First-principles data

Crystal; Symmetry; Method; Result
CuDySn; P6₃mc; PET-OMat-S (machine-learned potential); unit cell volume (6 atoms) 129.3 Å³
BiAsO₄ (bismuth arsenate); Pbcn; r2SCAN meta-GGA; unit cell volume (24 atoms) 315.7 Å³
InSb (indium antimonide); -; DFT (PBEsol); "unit cell volume 276.4 Å³; number of atoms in the cell 8; volume per atom 34.55 Å³"
BaHfS₄Sr; I4mm; MACE-MPA-0 (machine-learned potential); "unit cell volume 375.1 Å³; number of formula units Z 2; volume per atom 26.79 Å³"
BiSbTe; P3m1; r²SCAN+rVV10; unit cell volume (Z = 3) 299.8 Å³
lonsdaleite-type tin; -; revPBE; unit cell volume (4 atoms) 149.8 Å³
La₄O; Pm3̄m; r²SCAN+D3(BJ); "unit cell volume 137.4 Å³; number of atoms in the cell 5; volume per atom 27.48 Å³"
spinel MgNi₂O₄; -; DFT (PBEsol); "unit cell volume (56 atoms) 551.0 Å³; volume per atom 9.840 Å³"
C₄ErHf; Pmmm; DFT (PBEsol); unit cell volume (6 atoms) 60.23 Å³
Bi2Ge3Te6; R-3m; r²SCAN+rVV10; "unit cell volume (hexagonal axes) 995.3 Å³; number of atoms in the cell 33; volume per atom 30.16 Å³"
Cs₂NiO₆Te; P3̄m1; r2SCAN meta-GGA; "unit cell volume 183.1 Å³; number of formula units Z 1; volume per atom 18.31 Å³"
Al₃Cu₃NbTa; P4mm; DFT (PBEsol); unit cell volume (8 atoms) 116.0 Å³